Computed values

Compound	Space group	Case	Functional	Remark	Result	expt.
CdPdAu6	I4/mmm	-	LDA	doubtful: it includes the strain energy of another functional's geometry	formation energy from the elements -0.1 eV per atom	-
Ca2Ni6As5	I4/mmm	-	r²SCAN	-	unscreened plasma frequency 3.97 eV; Fermi velocity vF (rms) 3.91 ×10⁵ m/s; figure of merit ρ0λ 13.0 ×10⁻¹⁶ Ω m²; plasma frequency along the direction where it is lowest 2.92 eV; largest intraband plasma frequency 4.40 eV; ρλ along the most favorable axis 10.7 ×10⁻¹⁶ Ω m²	-
(010) CdHg2Se3 surface	Cc	19.5 Å thick film	mBEEF	-	surface ionization potential (IP) 5.7 eV	-
InIrS	Pmn2_1	-	r²SCAN	-	B/G 1.89; speed of longitudinal sound waves 4.41 km/s; shear sound velocity 2.46 km/s; Debye-averaged speed of sound 2.74 km/s; Debye temperature 308 K; amorphous limit of the lattice thermal conductivity 0.74 W m⁻¹ K⁻¹	-
BaZnSn	P6_3/mmc	valence-band holes	r2SCAN + spin-orbit coupling	The undoped crystal's own electrons and holes change the coefficient by 10 μV/K or more up to 10²⁰ per cm³ at 300 K, up to 10²⁰ at 600 K and up to 10²¹ at 900 K, and the second set's often at heavier doping and lower temperature too. Those values, of which some even have their sign reversed, hang on the overlap, and on giving electrons and holes the same relaxation time. r2SCAN can close a real gap	thermopower S with 1e+19 carriers/cm³ at 900 K -9 μV/K; thermopower S with 1e+21 carriers/cm³ at 900 K 38 μV/K	-
Cu2CdGeTe2Se2	Fmm2	Li on Cd's site	HSE06	-	(0/1-) charge transition level above the VBM 0.03 eV; (0/1-) charge transition level below the CBM 0.58 eV	-
AgInZrTe3	P2_1/m	-	r2SCAN+rVV10	-	formation energy from the elements -0.6 eV per atom	-
LiLa2TaS4O2	P1	-	HSE06	-	calculated energy band gap 2.5 eV	-
SbTe	P-3m1	temperature: 300 K	r2SCAN+rVV10	metallic, and in good metals electrons carry most of the heat; the lattice part leaves out scattering by electrons, so may be too high	lattice thermal conductivity (κl) along [100] 1.9 W m⁻¹ K⁻¹; lattice thermal conductivity κl in the b direction 1.9 W m⁻¹ K⁻¹	-
LaCrO3	Pnma	-	r2SCAN+U	-	calculated smallest valence-to-conduction band separation at the same k-point 2.95 eV	optical gap 3.4 eV (orthorhombic, optical measurement)
C24H30Ho2O18P6	P-1	-	r2SCAN+rVV10	-	B/G 2.04; speed of longitudinal sound waves 3.69 km/s; shear sound velocity 2.01 km/s; Debye-averaged speed of sound 2.24 km/s; Debye temperature 309 K; amorphous limit of the lattice thermal conductivity 0.92 W m⁻¹ K⁻¹	-
Li3SbSe4	Pmn21	-	r2SCAN+rVV10	-	formation energy from the elements -0.9 eV per atom	-